| compound | method | remark | result |
|---|---|---|---|
| Cmcm LaRh(010) on I4/mmm WSi2(001) | r2SCAN+rVV10 | - | work of separation 2.83 J/m²; shortest distance across 2.27 Å; contact potential -1.76 eV |
| InSe(0001) [P-6m2] covered by RbDyO2(0001) | r2SCAN+rVV10 | - | work of separation 0.293 J/m²; shortest distance across 3.63 Å |
| orthorhombic BiVO4(010) covered by NiAs(10-10) | r2SCAN+rVV10 | this method failed a lab check: work of separation | work of separation 0.348 J/m² |
| B-terminated VB2(0001)–Co(0001) interface | r2SCAN+rVV10 | this method failed its lab check | work of separation 4.49 J/m²; work of adhesion (at most twice the metal's surface energy) 4.49 J/m²; contact angle 40 degrees |
| BaNb2O6(021) covered by AgBr(110), lattice match 3 | r2SCAN+rVV10 | - | work of separation 0.647 J/m²; shortest distance across 2.15 Å; interface dipole 1.48 eV |
| Fe2O3(0001) covered by SrCl2(111) | r2SCAN+rVV10 | - | work of separation 0.973 J/m²; shortest distance across 2.24 Å; interface dipole 2.02 eV |
| Cs2SnCl6(110) covered by ZnWO4(110) | r2SCAN+rVV10 | - | work of separation 0.332 J/m²; shortest distance across 2.42 Å; interface dipole 0.891 eV |
| NbBO4(110) covered by InSe(0001) [P6_3/mmc] | r2SCAN+rVV10 | - | work of separation 0.219 J/m²; shortest distance across 3.15 Å; interface dipole 0.109 eV |